r²SCAN+U run on Ba₃Mn₂O₉Ta (C2/m) finished: elastic constant (C46) = -11.4 GPa
r2SCAN meta-GGA run on Ba3Ga2Si2 (Immm) finished: elastic constant (C44) = 22.9 GPa, elastic constant (C55) = 14.6 GPa, elastic constant (C66) = 35.5 GPa